Crystal & Symmetry & Functional & Remark & Alloy formation enthalpy from the P6̄2m parent compounds HfPdSb and HfPdBi [meV atom⁻¹] \\
\hline
Hf3Pd3Bi2Sb & P-6 & PET-OMat-S (machine-learned potential) & doubtful: the cell and its end members may not have kept one structure & -14.14 \\